PET-MAD-S 1.6+D3(BJ) (machine-learned potential) gives ordered Sc0.8In0.2N (I4/mmm) a unit cell volume of 228.2 Å³ and a number of atoms in the cell of 20.